{"compound": "SrV₄O₇", "space_group": "C2/c", "method": "PBE+U", "unit cell volume [Å³]": 762.2, "number of formula units Z": 4, "volume per atom [Å³]": 15.88}
{"compound": "Li₂SrCl₄", "space_group": "I-42d", "method": "r²SCAN", "unit cell volume (28 atoms) [Å³]": 651.8}